DFT results

compound  theory  remark  result  observed
In0.125Al0.875Sb/In0.625Ga0.375As0.4375Sb0.5625 on In0.125Al0.875Sb(110)  HSE06 + spin-orbit coupling  a layer has next to no gap  electron barrier from the first layer into the second -1.240 eV; hole barrier from the first layer into the second -0.205 eV; theoretical first layer's gap 1.493 eV; theoretical second layer's gap 0.047 eV  -
ZnS1−xTex (x = 0.3125)/ZnSe1−xTex (x = 0.125) heterostructure, strained to GaAs (001)  HSE06 + spin-orbit coupling  -  electron barrier from the first layer into the second -0.071 eV; hole barrier from the first layer into the second 0.109 eV; theoretical first layer's gap 2.033 eV; theoretical second layer's gap 2.072 eV  -
SrZr0.25Ti0.75O3/LaAl0.75Y0.25O3 on SrTiO3(001)  a dielectric-dependent hybrid + spin-orbit coupling  this method failed a lab check: barrier for electrons  electron barrier from the first layer into the second 2.740 eV  -
AlSb/GaSb heterostructure, strained to GaSb (001)  HSE06 + spin-orbit coupling  -  electron barrier from the first layer into the second -0.420 eV; hole barrier from the first layer into the second -0.447 eV; theoretical first layer's gap 1.456 eV; theoretical second layer's gap 0.589 eV  the interface of GaSb with AlSb: conduction band offset = 0.487 eV (AlSb's edge is the higher, 300 K), valence band offset = 0.4 eV (in size, superlattice, photoemission)
In0.5625Al0.125Ga0.3125As/InAs1−xPx (x = 0.375) heterostructure, strained to InP (001)  HSE06 + spin-orbit coupling  -  electron barrier from the first layer into the second -0.0638 eV; hole barrier from the first layer into the second -0.00974 eV; theoretical first layer's gap 0.771 eV; theoretical second layer's gap 0.697 eV  -
In0.5625Al0.0625Ga0.375As/InxAl1−xAs (x = 0.5) heterostructure, strained to InP (001)  HSE06 + spin-orbit coupling  -  electron barrier from the first layer into the second 0.491 eV; hole barrier from the first layer into the second 0.247 eV; theoretical first layer's gap 0.691 eV; theoretical second layer's gap 1.43 eV  -
In0.9375Al0.0625As0.75P0.25/InAs1−xPx (x = 0.5625) heterostructure, strained to InAs (110)  HSE06 + spin-orbit coupling  -  electron barrier from the first layer into the second 0.028 eV; hole barrier from the first layer into the second 0.073 eV; theoretical first layer's gap 0.513 eV; theoretical second layer's gap 0.614 eV  -
Hg0.25Cd0.75Se0.0625Te0.9375/CdxMg1−xTe (x = 0.4375) heterostructure, strained to CdTe (001)  HSE06 + spin-orbit coupling  -  electron barrier from the first layer into the second 0.918 eV; hole barrier from the first layer into the second 0.470 eV; theoretical first layer's gap 0.751 eV; theoretical second layer's gap 2.139 eV  -
Ge1−xSnx (x = 0.09375)/Si0.09375Ge0.78125Sn0.125 heterostructure, strained to Ge (001)  HSE06 + spin-orbit coupling  -  electron barrier from the first layer into the second 0.0358 eV; hole barrier from the first layer into the second 0.0386 eV; theoretical first layer's gap 0.459 eV; theoretical second layer's gap 0.533 eV  -
β-Al0.5In0.25Ga1.25O3/β-(AlxGa1−x)2O3 (x = 0.25) heterostructure, strained to β-Al0.5In0.25Ga1.25O3 (−201)  a dielectric-dependent hybrid + spin-orbit coupling  -  electron barrier from the first layer into the second 0.030 eV; theoretical first layer's gap 5.127 eV; theoretical second layer's gap 5.304 eV  -
CdTe/Hg0.625Cd0.375Se0.0625Te0.9375 heterostructure, strained to CdTe (001)  HSE06 + spin-orbit coupling  -  electron barrier from the first layer into the second -0.798 eV; hole barrier from the first layer into the second -0.295 eV; theoretical first layer's gap 1.266 eV; theoretical second layer's gap 0.173 eV  -
SrSnO3/Ba0.5Pb0.5Hf0.75Ti0.25O3 heterostructure, strained to Ba0.5Pb0.5Hf0.75Ti0.25O3 (001)  a dielectric-dependent hybrid + spin-orbit coupling  this method failed a lab check: barrier for electrons  electron barrier from the first layer into the second 0.657 eV  -
Si1−xGex (x = 0.9375)/Si heterostructure, strained to Si0.25Ge0.75 (001)  HSE06 + spin-orbit coupling  -  electron barrier from the first layer into the second -0.739 eV; hole barrier from the first layer into the second 0.589 eV; theoretical first layer's gap 0.778 eV; theoretical second layer's gap 0.627 eV  -
AlAs/GaAs1−xPx (x = 0.0625) heterostructure, strained to GaAs (001)  HSE06 + spin-orbit coupling  -  electron barrier from the first layer into the second -0.0483 eV; hole barrier from the first layer into the second -0.569 eV; theoretical first layer's gap 1.97 eV; theoretical second layer's gap 1.35 eV  -
InxAl1−xSb (x = 0.1875)/In0.9375Ga0.0625As0.25Sb0.75 heterostructure, strained to In0.1875Al0.8125Sb (001)  HSE06 + spin-orbit coupling  a layer has next to no gap  electron barrier from the first layer into the second -1.099 eV; hole barrier from the first layer into the second -0.364 eV; theoretical first layer's gap 1.482 eV; theoretical second layer's gap 0.019 eV  -
In0.125Ga0.875As0.375P0.625/AlxGa1−xP (x = 0.3125) heterostructure, strained to In0.0625Al0.9375P (110)  HSE06 + spin-orbit coupling  -  electron barrier from the first layer into the second -0.108 eV; hole barrier from the first layer into the second 0.517 eV; theoretical first layer's gap 1.791 eV; theoretical second layer's gap 2.200 eV  -
Hg0.6875Cd0.3125S0.5Te0.5/MgSe1−xTex (x = 0.6875) heterostructure, strained to Zn0.25Mg0.75Te (001)  HSE06 + spin-orbit coupling  -  electron barrier from the first layer into the second 1.98 eV; hole barrier from the first layer into the second 0.562 eV; theoretical first layer's gap 0.226 eV; theoretical second layer's gap 2.76 eV  -
GaAs1−xPx (x = 0.625)/AlxGa1−xAs (x = 0.1875) heterostructure, strained to GaAs (001)  HSE06 + spin-orbit coupling  -  electron barrier from the first layer into the second -0.0913 eV; hole barrier from the first layer into the second -0.0564 eV; theoretical first layer's gap 1.68 eV; theoretical second layer's gap 1.53 eV  -
In0.375Ga0.625As0.6875Sb0.3125/In0.5Al0.5As0.9375Sb0.0625 heterostructure, strained to InP (110)  HSE06 + spin-orbit coupling  -  electron barrier from the first layer into the second 0.288 eV; hole barrier from the first layer into the second 0.553 eV; theoretical first layer's gap 0.422 eV; theoretical second layer's gap 1.263 eV  -
CdSe1−xTex (x = 0.875)/CdTe heterostructure, strained to CdTe (001)  HSE06 + spin-orbit coupling  -  electron barrier from the first layer into the second 0.154 eV; hole barrier from the first layer into the second -0.029 eV; theoretical first layer's gap 1.141 eV; theoretical second layer's gap 1.266 eV  -
InxAl1−xN (x = 0.0625)/AlxGa1−xN (x = 0.8125) heterostructure, strained to AlN (0001)  HSE06 + spin-orbit coupling  -  electron barrier from the first layer into the second 0.092 eV; theoretical first layer's gap 4.974 eV; theoretical second layer's gap 5.180 eV  -
Zn0.375Cd0.625Se/Zn0.1875Cd0.8125Se on InP(001)  HSE06 + spin-orbit coupling  -  electron barrier from the first layer into the second -0.139 eV; hole barrier from the first layer into the second -0.0213 eV; theoretical first layer's gap 1.62 eV; theoretical second layer's gap 1.46 eV  -
β-(AlxGa1−x)2O3 (x = 0.125)/β-Al0.25In0.25Ga1.5O3 heterostructure, strained to β-Al0.25In0.25Ga1.5O3 (010)  a dielectric-dependent hybrid + spin-orbit coupling  -  electron barrier from the first layer into the second -0.208 eV; theoretical first layer's gap 5.118 eV; theoretical second layer's gap 4.944 eV  -
In0.5625Ga0.4375As0.5P0.5/In0.9375Ga0.0625P on InP(001)  HSE06 + spin-orbit coupling  -  electron barrier from the first layer into the second 0.096 eV; hole barrier from the first layer into the second 0.270 eV; theoretical first layer's gap 1.000 eV; theoretical second layer's gap 1.365 eV  -